Q: What does DFT (r2SCAN) give for monoclinic La$_{2}$RuZn$_{2}$ [C2/m]?
A: The Zn–Zn nearest-neighbor distance is 2.55 Å, the shortest Ru–Zn distance is 2.58 Å and the shortest La–Ru distance is 2.86 Å.